| formula | symmetry | case | theory | remark | result |
|---|---|---|---|---|---|
| OSeZn₂ | I4̄2d, #122 | electrons | r2SCAN + spin-orbit coupling | - | (S²σ/τ)_max at room temperature 1.5 ×10¹⁰ W/(m K² s); (S²σ/τ)_max at T = 600 K 4.0 ×10¹⁰ W/(m K² s); (S²σ/τ)_max at T = 900 K 7.2 ×10¹⁰ W/(m K² s) |
| As₄Pd₄TiZr₂ | Pm, #6 | electrons | HSE06 + spin-orbit coupling | - | (S²σ/τ)_max at room temperature 0.78 ×10¹⁰ W/(m K² s); (S²σ/τ)_max at T = 600 K 2.0 ×10¹⁰ W/(m K² s); (S²σ/τ)_max at T = 900 K 2.3 ×10¹⁰ W/(m K² s) |
| wurtzite GaP | - | holes | HSE06 + spin-orbit coupling | - | (S²σ/τ)_max at room temperature 6.0 ×10¹⁰ W/(m K² s); (S²σ/τ)_max at T = 600 K 21 ×10¹⁰ W/(m K² s); (S²σ/τ)_max at T = 900 K 42 ×10¹⁰ W/(m K² s) |
| AuKNa₂O₂ | Pnnm, #58 | electrons | r2SCAN + spin-orbit coupling | - | (S²σ/τ)_max at room temperature 15 ×10¹⁰ W/(m K² s); (S²σ/τ)_max at T = 600 K 42 ×10¹⁰ W/(m K² s); (S²σ/τ)_max at T = 900 K 64 ×10¹⁰ W/(m K² s) |
| BiCaLaO₆Sr | Pc, #7 | electrons | HSE06 + spin-orbit coupling | - | (S²σ/τ)_max at room temperature 5.3 ×10¹⁰ W/(m K² s); (S²σ/τ)_max at T = 600 K 16 ×10¹⁰ W/(m K² s); (S²σ/τ)_max at T = 900 K 24 ×10¹⁰ W/(m K² s) |
| B₂Ca₂O₅ | P2₁/c, #14 | holes | r2SCAN + spin-orbit coupling | - | (S²σ/τ)_max at room temperature 12 ×10¹⁰ W/(m K² s); (S²σ/τ)_max at T = 600 K 14 ×10¹⁰ W/(m K² s); (S²σ/τ)_max at T = 900 K 14 ×10¹⁰ W/(m K² s) |
| O₅SiSr₃ | P4/ncc, #130 | electrons | r2SCAN + spin-orbit coupling | - | (S²σ/τ)_max at room temperature 6.0 ×10¹⁰ W/(m K² s); (S²σ/τ)_max at T = 600 K 17 ×10¹⁰ W/(m K² s); (S²σ/τ)_max at T = 900 K 27 ×10¹⁰ W/(m K² s) |
| O₃W | Pbcm, #57 | electrons | r2SCAN + spin-orbit coupling | - | (S²σ/τ)_max at room temperature 13 ×10¹⁰ W/(m K² s); (S²σ/τ)_max at T = 600 K 28 ×10¹⁰ W/(m K² s); (S²σ/τ)_max at T = 900 K 41 ×10¹⁰ W/(m K² s) |
| aluminate sodalite Al₆Cd₄O₁₂S | - | holes | r2SCAN + spin-orbit coupling | The holes are so heavy that they may hop rather than move in bands, which the calculation assumes | (S²σ/τ)_max at room temperature 10 ×10¹⁰ W/(m K² s); (S²σ/τ)_max at T = 600 K 12 ×10¹⁰ W/(m K² s); (S²σ/τ)_max at T = 900 K 14 ×10¹⁰ W/(m K² s) |
| OS₃Zn₄ | P4̄3m, #215 | electrons | HSE06 + spin-orbit coupling | - | (PF/τ)_max (900 K, abs(S) ≥ 100 μV/K) 9.7 ×10¹⁰ W/(m K² s) |
| Ta2Pt3S8 | Pbam | holes | r2SCAN + spin-orbit coupling | The undoped crystal's own electrons and holes change the coefficient by 10 μV/K or more up to 10¹⁸ per cm³ at 600 K and up to 10¹⁹ at 900 K, and the second set's often at heavier doping and lower temperature too. Those values, of which some even have their sign reversed, hang on the gap, and on giving electrons and holes the same relaxation time. r2SCAN usually makes a gap too narrow | (S²σ/τ)_max at room temperature 5.0 ×10¹⁰ W/(m K² s); (S²σ/τ)_max at T = 600 K 9.7 ×10¹⁰ W/(m K² s); (S²σ/τ)_max at T = 900 K 15 ×10¹⁰ W/(m K² s) |
| AsBiCa₄O | I4mm, #107 | holes | HSE06 + spin-orbit coupling | - | (S²σ/τ)_max at room temperature 3.4 ×10¹⁰ W/(m K² s); (S²σ/τ)_max at T = 600 K 11 ×10¹⁰ W/(m K² s); (S²σ/τ)_max at T = 900 K 22 ×10¹⁰ W/(m K² s) |